DFT results

monoclinic TiO (Cm) was studied in r2SCAN+U, where its energy above hull equals 68 meV/atom, its states at Fermi level equals 0.11 per eV per atom, its unenhanced Sommerfeld coefficient equals 0.50 mJ/(mol K²) and its density equals 4.84 g/cm³. As measured, TiO (NaCl type, Fm-3m) has a density of 4.93 g/cm³ (vacancies on both sublattices).